DFT results

At the r2SCAN, intrinsic part, bands filled at 300 K level, MgPdCu2AuBi in Cm shows a σ_SH (r2SCAN) of 483 ħ/e S/cm and an unconventional spin Hall conductivity (r²SCAN, spin polarisation along the spin flow) of 238 ħ/e S/cm.
At the r2SCAN, intrinsic part, bands filled at 300 K level, TaW in Cmmm shows a σ_SH (r2SCAN) of -392 ħ/e S/cm and an unconventional spin Hall conductivity (r²SCAN, spin polarisation along the spin flow) of 234 ħ/e S/cm.